According to HISS, the chromium copper telluride CrCu₃Te₄ (P4̄3m) (remark: other calculations of this phase find no net moment) has a magnetic moment of 1.22 μB/formula unit.
At the LAK level, the zirconium vanadium nitride ZrVN₂ (P4/mmm) (remark: not the ground state) shows a net magnetic moment per formula unit of 2.19 μB.
At the r²SCAN level, intermetallic V₇Fe₁₇Ga₈ (I4mm) shows a total magnetic moment of 2.09 μB/formula unit.
At the r²SCAN level, Sr2NiPt4Ge3 (P-4m2) shows a net magnetic moment per formula unit of 0.00 μB.
According to r²SCAN, LaPtBe (P63/mmc) has a total spin moment of 0.00 μB/formula unit.
At the r²SCAN level, the potassium strontium vanadium oxide KSrVO₄ (Pnma) shows a magnetic moment of 0.00 μB per formula unit.
According to r²SCAN, the barium palladium germanide Ba₂PdGe (P2₁/m) has a net moment of 0.00 μB/formula unit.
According to WC, intermetallic Co₅Pd (P3̄m1) has a magnetic moment of 8.67 μB/formula unit.
At the r²SCAN level, the zirconium molybdenum nitride Zr₃MoN₅ (P1̄) shows a net moment of 0.00 μB/formula unit.
According to MS1, YMnCuP2 (I-4m2) (remark: not the ground state) has a total spin moment of 2.01 μB per formula unit.
According to r²SCAN, Rb₂GeF₆ (Fdd2) has a total spin moment per formula unit of 0.00 μB.
According to r²SCAN, intermetallic Pd₄Bi (I4/m) has a magnetic moment per formula unit of 0.00 μB.
At the GGA-PBEsol level, ScRh6Ir (Fm-3m) shows a net magnetic moment of 0.00 μB per formula unit.
At the r²SCAN level, FeCo4Mn (P6/mmm) (remark: another spin order may be lower) shows a net magnetic moment of 13.63 μB/formula unit.
At the r²SCAN level, the ruthenium silicide Ru₃Si (P6₃/mmc) shows a total spin moment per formula unit of 1.8 μB.
At the HSE level, NaLaSiO₄ (Pnma) shows a total spin moment of 0.00 μB/formula unit.
According to r2SCAN+U, CeCrSbO₆ (P3̄1c) has a net magnetic moment of 0.00 μB per formula unit.
At the r2SCAN+rVV10 level, the sodium lanthanum hafnium oxide NaLaHf₂O₆ (R3) shows a total magnetic moment of 0.00 μB per formula unit.
At the r²SCAN level, intermetallic ZrCu₄Zn (F4̄3m) shows a magnetic moment of 0.00 μB per formula unit.
According to r²SCAN, the rhenium gallium silicide ReGaSi (P4/nmm) has a total magnetic moment of 0.00 μB/formula unit.
At the r²SCAN level, intermetallic Sc₄ZnGa (P4mm) shows a total spin moment per formula unit of 2.10 μB.
According to r2SCAN+rVV10, the hafnium osmium molybdenum oxide Hf₆OsMo₁₁O₄₈ (Cm) (remark: the magnetic order is undecided) has a net magnetic moment of 2.00 μB per formula unit.
According to revPBE, inverse Heusler Fe₂CoGa has a net moment of 5.57 μB per formula unit.
According to r2SCAN+rVV10, intermetallic PtZnSn (R3̄m) has a total spin moment of 0.00 μB per formula unit.